With r2SCAN+rVV10, we obtain for V4AgS8 [Pm] an energy above hull of 21 meV/atom, a cohesive energy of 4.63 eV/atom, a states at Fermi level of 0.16 per eV per atom, an unenhanced Sommerfeld coefficient of 4.9 mJ/(mol K²) and a density of 4.09 g/cm³. With r2SCAN, we obtain for TbSF [P4/nmm] a vibrational entropy (50 K) of 6.0 J/(mol K), a vibrational entropy (100 K) of 22.8 J/(mol K), a vibrational entropy (200 K) of 56.7 J/(mol K), a vibrational entropy (298 K) of 82.2 J/(mol K), a vibrational entropy (600 K) of 131.7 J/(mol K) and a vibrational entropy (1000 K) of 169.2 J/(mol K).